According to r²SCAN+rVV10, Ba4SnS5 (I4) has a magnetic moment per atom of 0.00 μB per atom.
At the r2SCAN level, RuInGa2 (P42/mnm) shows a mass per unit volume of 7.80 g/cm^3, an energy above the convex hull of competing phases of 55 meV per atom, a cohesion energy of 3.88 eV atom⁻¹ and a density of states at the Fermi energy of 0.05 per eV per atom.
According to r2SCAN, LaWN3 (R-3c) (no spin) has a mass per unit volume of 9.56 g/cm^3, a cohesion energy of 6.43 eV atom⁻¹ and a density of states at the Fermi energy of 0.12 per eV per atom.
According to PBEsol, MgCN2 (R-3m) (+1.2% (0001) biaxial strain) has a hole conductivity effective mass (directional harmonic mean) of 1.195 m₀, a Voigt–Reuss–Hill shear modulus of 26.66 GPa, a Young's modulus (Voigt–Reuss–Hill average) of 73.14 GPa, a c11 of 136.2 GPa and a c12 of 40.35 GPa.
According to PBE+D3, an isolated sheet of InGaSe2 (P3m1) (number of layers: 2) has a cleaving energy of 0.30 J/m².
At the r2SCAN level, Al3PAs2(11-20) (P3m1) (film thickness 9.9 Å) shows an E_vac − E_CBM of 4.59 eV.
At the PBEsol level, LiBSiO4 (I-4) (at 10 GPa) shows a lattice parameter a of 4.270 Å, a c-axis lattice parameter of 6.682 Å, a mass per unit volume of 2.994 g/cm^3, a mean nearest-neighbour distance of 1.548 Å, a shortest center-to-vertex distance in the B coordination polyhedron of 1.460 Å and a maximum first-shell B–neighbour separation r_max of 1.460 Å. In experiments on LiBSiO4 (I-4) at ambient pressure, a = 4.399, c = 6.837 Å.
At the r²SCAN+rVV10 level, LiCl3·2H2O (P1) shows a mass per unit volume of 1.65 g/cm^3 and a cohesion energy of 3.14 eV atom⁻¹.